Computed values

When Ag₂Au₃ (P-1) is calculated with r2SCAN, the cell volume is 174.2 Å³ and the number of atoms in the cell is 10.

When TiSn (P63/mmc) is calculated with r2SCAN, the volume of the unit cell is 88.96 Å³ and the number of atoms in the cell is 4.